Crystal & Space group & Case & Functional & Result \\
\hline
tetragonal SnCa$_3$Se$_4$ & #123 & - & DFT (PBEsol) & shear modulus (Hill average) 31.82 GPa; Young's modulus (Hill average) 79.55 GPa; elastic constant C11 96.64 GPa; elastic constant C12 46.16 GPa; elastic constant C13 17.56 GPa \\
tetragonal ordered Cd$_{0.2}$Mg$_{0.8}$O & #119 & - & MACE-MPA-0 (machine-learned potential) & shear modulus (Hill average) 39.59 GPa; Young's modulus (Hill average) 105.3 GPa; elastic constant C11 176.2 GPa; elastic constant C12 43.74 GPa; elastic constant C13 91.13 GPa; elastic constant C33 127.7 GPa \\
rhombohedral Hf$_2$ScLiO$_6$ & #146 & - & SevenNet-0+D3(BJ) (machine-learned potential) & shear modulus (Hill average) 73.10 GPa; Young's modulus (Hill average) 186.1 GPa; elastic constant C11 236.2 GPa; elastic constant C12 96.27 GPa; elastic constant C13 88.34 GPa; elastic constant C33 211.2 GPa \\
monoclinic CuAg$_2$Co$_3$ & #12 & - & EAM (force field) & shear modulus (Hill average) 41.23 GPa; Young's modulus (Hill average) 112.9 GPa; Poisson's ratio (Hill average) 0.369; longitudinal speed of sound in a polycrystal 4.615 km/s; transverse speed of sound in a polycrystal 2.101 km/s; elastic Debye temperature 296.0 K \\
monoclinic GaVO$_4$ (gallium vanadate) & #12 & - & CHGNet 0.3.0+D3(BJ) (machine-learned potential) & shear modulus (Hill average) 38.39 GPa; Young's modulus (Hill average) 103.6 GPa; Poisson's ratio (Hill average) 0.349; longitudinal speed of sound in a polycrystal 6.140 km/s; transverse speed of sound in a polycrystal 2.957 km/s; elastic Debye temperature 436.7 K \\
tetragonal ordered In$_{0.25}$Ga$_{0.5}$Al$_{0.25}$Sb & #111 & - & DFT (PBEsol) & shear modulus (Hill average) 25.95 GPa; Young's modulus (Hill average) 66.09 GPa; elastic constant C11 72.60 GPa; elastic constant C12 35.98 GPa; elastic constant C13 36.53 GPa; elastic constant C33 74.52 GPa \\
monoclinic CdCu$_2$SiTeS$_3$ & #8 & - & DFT (PBEsol) & shear modulus (Hill average) 27.35 GPa; Young's modulus (Hill average) 73.18 GPa; highest zone-centre vibration of the computed cell 477.1 cm⁻¹; energy of mixing from Cu2CdSiS4 and Cu2CdSiTe4 in the I-42m structure 33.04 meV/atom; Poisson's ratio (Hill average) 0.338; longitudinal speed of sound in a polycrystal 4.745 km/s \\
trigonal V$_2$Na$_2$MgBaO$_8$ & #147 & - & PET-OMAD-S (machine-learned potential) & shear modulus (Hill average) 33.64 GPa; Young's modulus (Hill average) 87.29 GPa; elastic constant C11 121.3 GPa; elastic constant C12 58.51 GPa; elastic constant C13 40.00 GPa; elastic constant C33 127.7 GPa \\
rhombohedral ordered In$_{0.6}$Al$_{0.4}$P & #160 & - & PET-OMat-S (machine-learned potential) & shear modulus (Hill average) 36.33 GPa; Young's modulus (Hill average) 92.27 GPa; elastic constant C11 120.4 GPa; elastic constant C12 42.48 GPa; elastic constant C13 35.24 GPa; elastic constant C33 134.9 GPa \\
hexagonal Mn$_2$Ni$_3$Y & #191 & - & MACE-MPA-0 (machine-learned potential) & shear modulus (Hill average) 71.69 GPa; Young's modulus (Hill average) 180.7 GPa; elastic constant C11 205.4 GPa; elastic constant C12 59.97 GPa; elastic constant C13 81.72 GPa; elastic constant C33 296.6 GPa \\
orthorhombic ordered Hg$_{0.8}$Mg$_{0.2}$Se$_{0.8}$Te$_{0.2}$ & #44 & - & PET-OMat-S+D3(BJ) (machine-learned potential) & shear modulus (Hill average) 12.71 GPa; Young's modulus (Hill average) 34.88 GPa; Poisson's ratio (Hill average) 0.372; longitudinal speed of sound in a polycrystal 2.978 km/s; transverse speed of sound in a polycrystal 1.344 km/s; elastic Debye temperature 145.3 K \\
CsCaCO3F & P-6m2 & - & SevenNet-l3i5 (machine-learned potential) & shear modulus (Hill average) 19.50 GPa; Young's modulus (Hill average) 51.74 GPa; elastic constant C11 76.42 GPa; elastic constant C12 35.39 GPa; elastic constant C13 36.41 GPa; elastic constant C33 78.60 GPa \\
rhombohedral AlGa$_3$BAs$_5$ & #160 & - & PET-MAD-S 1.6 (machine-learned potential) & shear modulus (Hill average) 48.02 GPa; Young's modulus (Hill average) 118.2 GPa; elastic constant C11 137.7 GPa; elastic constant C12 41.58 GPa; elastic constant C13 33.28 GPa; elastic constant C33 169.6 GPa \\
tetragonal Cu$_4$Ni$_4$Pd & #139 & - & MACE-MPA-0 (machine-learned potential) & shear modulus (Hill average) 65.89 GPa; Young's modulus (Hill average) 173.7 GPa; elastic constant C11 264.2 GPa; elastic constant C12 78.89 GPa; elastic constant C13 137.6 GPa; elastic constant C33 195.8 GPa \\
ZrPt6Al & P4/mmm & - & MACE-MPA-0 (machine-learned potential) & shear modulus (Hill average) 87.19 GPa; Young's modulus (Hill average) 232.8 GPa; elastic constant C11 321.3 GPa; elastic constant C12 193.6 GPa; elastic constant C13 192.2 GPa; elastic constant C33 319.4 GPa \\
orthorhombic BiGaO$_4$ & #65 & - & DFT (r2SCAN) & shear modulus (Hill average) 86.07 GPa; Young's modulus (Hill average) 223.4 GPa; Poisson's ratio (Hill average) 0.298; longitudinal speed of sound in a polycrystal 6.103 km/s; transverse speed of sound in a polycrystal 3.276 km/s; elastic Debye temperature 478.0 K \\
Ta2SiGe & Cmmm & - & PET-OMat-S (machine-learned potential) & shear modulus (Hill average) 72.56 GPa; Young's modulus (Hill average) 189.1 GPa; Poisson's ratio (Hill average) 0.303; longitudinal speed of sound in a polycrystal 4.695 km/s; transverse speed of sound in a polycrystal 2.495 km/s; elastic Debye temperature 326.2 K \\
cubic InTlNb$_6$ & #200 & superlattice period 1 + 1 & SevenNet-0 (machine-learned potential) & shear modulus (Hill average) 36.61 GPa; Young's modulus (Hill average) 101.8 GPa; highest zone-centre vibration of the computed cell 173.1 cm⁻¹; Poisson's ratio (Hill average) 0.391; longitudinal speed of sound in a polycrystal 4.635 km/s; transverse speed of sound in a polycrystal 1.962 km/s \\
orthorhombic FeCr$_2$ & #69 & - & MEAM (force field) & shear modulus (Hill average) 95.25 GPa; Young's modulus (Hill average) 244.2 GPa; Poisson's ratio (Hill average) 0.282; longitudinal speed of sound in a polycrystal 6.491 km/s; transverse speed of sound in a polycrystal 3.577 km/s; elastic Debye temperature 520.1 K \\
trigonal PbH$_2$S$_2$ & #164 & - & rVV10 & shear modulus (Hill average) 7.00 GPa; Young's modulus (Hill average) 18.82 GPa; elastic constant C11 35.79 GPa; elastic constant C12 23.08 GPa; elastic constant C13 13.87 GPa \\
rhombohedral NbLu$_6$O$_{12}$ & #148 & - & MACE-MPA-0 (machine-learned potential) & shear modulus (Hill average) 66.62 GPa; Young's modulus (Hill average) 174.6 GPa; elastic constant C11 238.1 GPa; elastic constant C12 116.8 GPa; elastic constant C13 95.29 GPa; elastic constant C33 291.9 GPa \\
tetragonal TlAgNaPO$_4$ & #82 & - & MACE-MPA-0 (machine-learned potential) & shear modulus (Hill average) 11.72 GPa; Young's modulus (Hill average) 32.78 GPa; elastic constant C11 81.43 GPa; elastic constant C12 46.49 GPa; elastic constant C13 47.29 GPa; elastic constant C33 53.86 GPa \\
monoclinic Hf$_3$Ba$_2$O$_8$ & #12 & - & MACE-MPA-0 (machine-learned potential) & shear modulus (Hill average) 39.96 GPa; Young's modulus (Hill average) 106.0 GPa; Poisson's ratio (Hill average) 0.327; longitudinal speed of sound in a polycrystal 4.654 km/s; transverse speed of sound in a polycrystal 2.360 km/s; elastic Debye temperature 308.1 K \\
BaCaAgAu2 & I-4m2 & - & PET-OMAD-S (machine-learned potential) & shear modulus (Hill average) 17.31 GPa; Young's modulus (Hill average) 46.53 GPa; elastic constant C11 61.31 GPa; elastic constant C12 44.81 GPa; elastic constant C13 38.71 GPa; elastic constant C33 82.97 GPa \\